FeCo4Ge (C2/m) by r²SCAN + SOC -> total spin magnetisation (μ₀M_spin) 1.64 T